First-principles data

amorphous SiO2/predominantly crystalline HfO2 with an oxide layer of 75% niobium and 25% lithium | r²SCAN (remark: a learned potential made the glass) | threshold voltage shift -0.380 V | extra thickness 2.716 Å | energy relative to the crystalline oxide, normalised per cation -0.160 eV
monolayer GaS on NbS2 | r2SCAN+rVV10 | unrelaxed separation energy per unit area 0.255 J m⁻² | interfacial separation d_int 3.325 Å | contact work function 6.263 eV | vacuum-level shift ΔE_vac upon sheet adsorption -0.317 eV
tetragonal Mg5Ge3 in I4/mcm, #140 | r²SCAN | atomic volume 19.9 Å3/atom
Cu16Zn8Sn7ReS32 in I-4 | r²SCAN (remark: the magnetic order is undecided) | maximum atomic magnetic moment μ_max 0.44 μ_B | magnetization 0.01 T | energy of the lowest non-ferromagnetic order relative to the ferromagnetic state -1 meV per magnetic atom
tetragonal BeSiSb2 in I-42d, #122 | r2SCAN + spin-orbit coupling (remark: The undoped crystal's own electrons and holes change the coefficient by 10 μV/K or more up to 10¹⁸ per cm³ at 600 K and up to 10¹⁹ at 900 K, and the second set's often at heavier doping and lower temperature too. Those values hang on the gap, and on giving electrons and holes the same relaxation time. r2SCAN usually makes a gap too narrow. HSE06 gives these bands a gap of 0.73 eV) | intrinsic σ/τ at 300 K 0.00032 ×10¹⁸ per Ω m s | intrinsic σ/τ at 600 K 0.065 ×10¹⁸ per Ω m s | intrinsic σ/τ at 900 K 0.51 ×10¹⁸ per Ω m s
tetragonal CuAlTe2 (copper aluminium ditelluride) in I-42d, #122, (110)-oriented surface, CuAlTe2 termination above CuAlTe2, from the bulk band edges | r2SCAN+rVV10 | surface ionisation energy 4.99 eV
monoclinic Cu2Ra2O3 in C2/m, #12 | r²SCAN | average net Bader charge per Ra atom 1.55 e | average net Bader charge per Cu atom 0.44 e | average net Bader charge per O atom -1.33 e
cubic CuIrMg2 in Fm-3m, #225 | r²SCAN | E_f -0.26 eV atom⁻¹
SrB2C2 in I4/mcm | r²SCAN | ωLO,max 1220 1/cm
hexagonal boron nitride | PBEsol on HSE06 bands + spin-orbit coupling | directionally averaged electron mobility at 300 K 52.08 cm² V⁻¹ s⁻¹ | electron mobility (⊥ c, 300 K) 74.22 cm² V⁻¹ s⁻¹ | c-axis electron mobility at 300 K 7.777 cm² V⁻¹ s⁻¹ | electron mobility parallel to the applied stress at 300 K 74.22 cm² V⁻¹ s⁻¹ | electron mobility μe at 300 K averaged over directions normal to the stress axis 41.00 cm² V⁻¹ s⁻¹ | direction-averaged hole drift mobility at 300 K 85.29 cm² V⁻¹ s⁻¹; vs observed: electron mobility = 50 cm²/(V s) (hexagonal), hole mobility = 20 cm²/(V s) (hexagonal (h-BN))
tetragonal Ag3CuHf2 in P4mm, #99 | r²SCAN | number of 5d electrons per hafnium atom in filled states 3.2 | centroid of the occupied Hf 5d PDOS (EF = 0) -2.64 eV | number of 3d electrons per copper atom in filled states 9.7 | centroid of the occupied Cu 3d PDOS (EF = 0) -3.64 eV | number of 4d electrons per silver atom in filled states 9.7 | centroid of the occupied Ag 4d PDOS (EF = 0) -5.92 eV
Ba2BiInSe5 in Cmc21, at 300 K | r2SCAN+rVV10 | upper cut-off frequency enclosing 50% of the integrated spectral thermal conductivity κ(ω) 31 1/cm | upper cut-off frequency enclosing 90% of the integrated spectral thermal conductivity κ(ω) 83 1/cm
tetragonal Pd3Mn2 in I4/mmm, #139 | r²SCAN | Drude plasma frequency 3.91 eV | rms Fermi velocity ⟨v_F²⟩^(1/2) 5.58 ×10⁵ m/s | ρ0λ product 19.6 ×10⁻¹⁶ Ω m² | lowest free-carrier plasma energy 3.57 eV | maximum plasma energy ħω_p 4.07 eV | product of resistivity and electron mean free path along the most favourable axis 17.9 ×10⁻¹⁶ Ω m²
monoclinic Al2Si2O7 in C2/m, #12 | PBEsol (remark: doubtful: two programs disagree under PBEsol) | wavenumber of the lowest-lying optical phonon at the Brillouin zone centre (negative if imaginary) 14.38 1/cm
hexagonal Ta4Sr2Pb5BaO18 in P-6, #174 | r2SCAN+rVV10 | E_f -2.59 eV atom⁻¹
monoclinic V3BiO9 in C2, #5, spin polarization neglected | r²SCAN | mass density 4.29 g/cc | cohesion energy 5.49 eV atom⁻¹
ScPd2ZnGa2 in P-3m1 | r2SCAN+D3(BJ) | density of states within about 0.2 eV of the Fermi energy 0.480 states/eV per atom
cubic SnCaB12 in Fm-3m, #225 | r²SCAN | E_f -0.13 eV atom⁻¹
cubic Cu6Ba4F19 in I23, #197 | r2SCAN+U | Drude plasma frequency 0.42 eV | rms Fermi velocity ⟨v_F²⟩^(1/2) 0.63 ×10⁵ m/s | ρ0λ product 188 ×10⁻¹⁶ Ω m² | current spin polarisation P -100 %
rutile-type iridium(IV) oxide, As at the O position, substituted fraction x = 1/16 | PBEsol | density of states within about 0.4 eV of the Fermi energy 0.461 states/eV per atom
trigonal ordered In0.875Ga0.125Te0.375Se0.625 in P3m1, #156, neutral Te-on-In antisite (site 2 of 7), 48-atom supercell | HSE06+D3(BJ) | theoretical largest energy gap near the Fermi level 0.535 eV | theoretical E_LUMO − E_HOMO 0.535 eV | net spin magnetization integrated over the cell 1 μ_B | max. atomic spin moment ms 0.424 μ_B
orthorhombic NbAgK2S4 in Fddd, #70 | HSE06 | high-frequency dielectric constant 4.09 | refractive index n 2.02 | optical birefringence 0.274 | normal-incidence reflectance below the band gap 0.114 | electronic polarizability 26.1 Å³ per formula unit
monoclinic GaBa2GeN in P2_1/m, #11, p-type conduction | r2SCAN + spin-orbit coupling (remark: The undoped crystal's own electrons and holes change the coefficient by 10 μV/K or more up to 10¹⁹ per cm³ at 300 K, up to 10²⁰ at 600 K and up to 10²⁰ at 900 K, and the second set's often at heavier doping and lower temperature too. Those values hang on the gap, and on giving electrons and holes the same relaxation time. r2SCAN usually makes a gap too narrow. HSE06 gives these bands a gap of 0.37 eV) | thermopower at 300 K for a doping level of 1e+18 cm⁻³ 176 μV/K | thermopower at 300 K for a doping level of 1e+19 cm⁻³ 265 μV/K | thermopower at 300 K for a doping level of 1e+20 cm⁻³ 108 μV/K | thermopower at 300 K for a doping level of 1e+21 cm⁻³ 26 μV/K
trigonal Cu2Ni3Ag in P-3m1, #164 | r2SCAN+rVV10 | density of states within about 0.4 eV of the Fermi energy 0.896 states/eV per atom | DOS spin polarization near EF -58.50 % | max. atomic spin moment ms 0.526 μ_B
AgCuInF6 in C2/c | r²SCAN | C44 14.0 GPa | C55 12.8 GPa | C66 14.4 GPa | C15 2.3 GPa | C25 -8.9 GPa | C35 -1.0 GPa
orthorhombic Sb2S3(100) deposited on rhombohedral NaYS2(10-14) | r2SCAN+rVV10 with HSE06 band edges | valence band offset Ev(film) − Ev(substrate) -0.04 eV | conduction band offset Ec(film) − Ec(substrate) -1.43 eV
TaNbVO6 in P-31c | r2SCAN+U | ΔE_hull 39 meV atom⁻¹ | mass density 6.95 g/cc | heat of formation with spin-orbit effects included -2.912 eV atom⁻¹
Y3Rh2B2N3 in I4/mmm | r²SCAN | interband ε2 averaged over 800–2500 nm 16
RbK3(O2)4 in I4/mmm | r²SCAN | ΔE_hull 32 meV atom⁻¹ | cohesion energy 3.08 eV atom⁻¹ | mass density 2.40 g/cc
C19H16N4O in Cc | r2SCAN+rVV10 | atomic volume 9.8 Å3/atom
LaCoC2 in P41 | r²SCAN | number of 5d electrons per lanthanum atom in filled states 1.9 | centroid of the occupied La 5d PDOS (EF = 0) -3.68 eV | number of 4f electrons per lanthanum atom in filled states 0.2 | centroid of the occupied La 4f PDOS (EF = 0) -2.19 eV | number of 3d electrons per cobalt atom in filled states 7.8 | centroid of the occupied Co 3d PDOS (EF = 0) -1.66 eV
Rb4Pb3Sn in I-4 | r2SCAN+rVV10 | theoretical band gap 0.82 eV